DFT results

Formula & Space group & System & Method & Result & experiment \\
\hline
Mg$_{2}$SiO$_{4}$ & Fd$\bar{3}$m & +1% biaxial strain in the (110) plane & DFT (PBEsol) & lowest optical phonon at the zone centre (negative if imaginary) 190.8 cm⁻¹; mean electronic relative permittivity 3.123; long-wavelength refractive index (mean over directions) 1.767 & unstrained Mg2SiO4 (olivine): refractive index 1.651 (at 589 nm, mean index) \\
Au$_{2}$SiS$_{3}$ & Cc & - & DFT (PBEsol) & lowest optical phonon at the zone centre (negative if imaginary) 26.05 cm⁻¹; mean electronic relative permittivity 9.110; long-wavelength refractive index (mean over directions) 3.018 & - \\
Ti$_{7}$Ni & I4/mmm & - & MACE-MPA-0 (machine-learned potential) & lowest optical phonon at the zone centre (negative if imaginary) 56.60 cm⁻¹ & - \\
XeF$_{2}$ & I4/mmm & at 4 GPa & DFT-LDA & lowest optical phonon at the zone centre (negative if imaginary) 175.7 cm⁻¹ & - \\
NiCu$_{3}$In$_{2}$ & P$\bar{3}$m1 & +2.4% biaxial strain in the (10-10) plane & MACE-MPA-0 (machine-learned potential) & lowest optical phonon at the zone centre (negative if imaginary) 67.74 cm⁻¹ & - \\
VPd2Ni & P4/mmm & - & SevenNet-l3i5 (machine-learned potential) & lowest optical phonon at the zone centre (negative if imaginary) 76.87 cm⁻¹ & - \\
Zr$_{3}$Ir$_{2}$In$_{3}$ & P$\bar{6}$2m & - & DFT (PBEsol) & lowest optical phonon at the zone centre (negative if imaginary) 78.20 cm⁻¹; resistivity from phonons at 300 K (in the basal plane) 62.44 μΩ cm; resistivity from phonons at 300 K (along c) 15.09 μΩ cm; electron-phonon coupling constant λ 0.268; electrons' mean free path at 300 K 8.254 nm & - \\
CaLaAuGa & F$\bar{4}$3m & - & PET-OMAD-S (machine-learned potential) & lowest optical phonon at the zone centre (negative if imaginary) 61.41 cm⁻¹ & - \\
YCoAl$_{5}$ & P4/mmm & +3% uniaxial strain along [100] & r2SCAN meta-GGA & lowest optical phonon at the zone centre (negative if imaginary) 150.2 cm⁻¹ & - \\
LaOBr & P4/nmm & at 0.5 GPa & optB88-vdW & lowest optical phonon at the zone centre (negative if imaginary) 97.89 cm⁻¹ & - \\
AlIn$_{3}$P$_{2}$AsSb & P1 & -1% uniaxial strain along [010] & DFT (PBEsol) & lowest optical phonon at the zone centre (negative if imaginary) 54.43 cm⁻¹ & - \\
PbSbO$_{2}$Br & I4mm & - & r2SCAN meta-GGA & lowest optical phonon at the zone centre (negative if imaginary) 74.46 cm⁻¹; mean lattice thermal conductivity at 300 K 2.230 W/(m K); lattice thermal conductivity across the c axis at 300 K 3.027 W/(m K); lattice thermal conductivity along the c axis at 300 K 0.635 W/(m K); mean lattice thermal conductivity at 300 K with a single isotope of each element 2.234 W/(m K) & - \\
CuAgAl$_{2}$C$_{2}$O$_{2}$Cl$_{8}$ & P1 & - & r2SCAN+D3(BJ) & lowest optical phonon at the zone centre (negative if imaginary) 28.41 cm⁻¹ & - \\
stannite-type Cu2ZnGeS4 & - & - & r2SCAN meta-GGA & lowest optical phonon at the zone centre (negative if imaginary) 82.53 cm⁻¹ & - \\
ScAlSi & Cmcm & - & HSE06 hybrid DFT & lowest optical phonon at the zone centre (negative if imaginary) 166.1 cm⁻¹ & - \\
Ti3Ru2Cu & P4/mmm & - & PET-MAD-S 1.6 (machine-learned potential) & lowest optical phonon at the zone centre (negative if imaginary) 95.32 cm⁻¹ & - \\
GaAl$_{2}$As$_{2}$Sb & Imm2 & +1.2% biaxial strain in the (010) plane & r2SCAN meta-GGA & lowest optical phonon at the zone centre (negative if imaginary) 72.40 cm⁻¹; mean lattice thermal conductivity at 300 K 32.96 W/(m K); mean lattice thermal conductivity at 300 K with a single isotope of each element 33.54 W/(m K) & - \\
Pd$_{9}$AlIn$_{2}$ & Immm & - & PET-MAD-S 1.6 (machine-learned potential) & lowest optical phonon at the zone centre (negative if imaginary) 65.70 cm⁻¹ & - \\
ScAl$_{2}$N$_{3}$ & I$\bar{4}$m2 & - & PET-OMat-S (machine-learned potential) & lowest optical phonon at the zone centre (negative if imaginary) 214.9 cm⁻¹; mean lattice thermal conductivity at 300 K 91.25 W/(m K); lattice thermal conductivity across the c axis at 300 K 111.6 W/(m K); mean lattice thermal conductivity at 300 K with a single isotope of each element 91.32 W/(m K) & - \\
Ti3Cu4 & I4/mmm & +2% biaxial strain in the (001) plane & PET-OMat-S (machine-learned potential) & lowest optical phonon at the zone centre (negative if imaginary) 107.8 cm⁻¹ & - \\
HfSnGe$_{2}$O$_{8}$ & P2/m & - & DFT (PBEsol) & lowest optical phonon at the zone centre (negative if imaginary) 101.3 cm⁻¹; mean electronic relative permittivity 4.721; mean lattice thermal conductivity at 300 K 17.13 W/(m K); mean lattice thermal conductivity at 300 K with a single isotope of each element 17.40 W/(m K); long-wavelength refractive index (mean over directions) 2.173 & - \\
NiAuCu2Sn8 & I4/mmm & - & DFT (PBEsol) & lowest optical phonon at the zone centre (negative if imaginary) 52.83 cm⁻¹ & - \\
V$_{2}$MoCr & Fm$\bar{3}$m & -0.75% uniaxial strain along [110] & MACE-MPA-0 (machine-learned potential) & lowest optical phonon at the zone centre (negative if imaginary) 244.4 cm⁻¹ & - \\
LaFe$_{2}$Ga$_{2}$ & I4/mmm & - & r2SCAN meta-GGA & lowest optical phonon at the zone centre (negative if imaginary) 74.10 cm⁻¹ & - \\
Mg$_{4}$PtSi$_{2}$ & R$\bar{3}$m & - & PET-MAD-S 1.6 (machine-learned potential) & lowest optical phonon at the zone centre (negative if imaginary) 86.78 cm⁻¹ & - \\
CsRhF$_{6}$ & R$\bar{3}$ & - & DFT (PBEsol) & lowest optical phonon at the zone centre (negative if imaginary) 42.08 cm⁻¹ & - \\
HfTeSe & C2/m & +1.5% biaxial strain in the (100) plane, other dimensions held & rVV10 & lowest optical phonon at the zone centre (negative if imaginary) 49.53 cm⁻¹ & - \\
Heusler GdCu$_{2}$In & - & - & HSE06 hybrid DFT & lowest optical phonon at the zone centre (negative if imaginary) 105.4 cm⁻¹ & - \\
Rb$_{2}$PbZnF$_{6}$ & Fm$\bar{3}$m & at 7.5 GPa & DFT (PBEsol) & lowest optical phonon at the zone centre (negative if imaginary) -92.31 cm⁻¹; mean electronic relative permittivity 2.818; long-wavelength refractive index (mean over directions) 1.679; birefringence (extraordinary less ordinary index) 0.000 & - \\
LaAlB$_{2}$O$_{6}$ & R$\bar{3}$ & - & r2SCAN+D3(BJ)-ATM & lowest optical phonon at the zone centre (negative if imaginary) 110.2 cm⁻¹; mean electronic relative permittivity 3.268; long-wavelength refractive index (mean over directions) 1.808; birefringence (extraordinary less ordinary index) -0.079 & - \\
ReB2-type RuB2 & P63/mmc & +1% uniaxial strain along [0001] & PET-OMAD-S (machine-learned potential) & lowest optical phonon at the zone centre (negative if imaginary) 181.7 cm⁻¹ & - \\
AuGeSb & P3m1 & - & DFT (PBEsol) & lowest optical phonon at the zone centre (negative if imaginary) 100.2 cm⁻¹ & - \\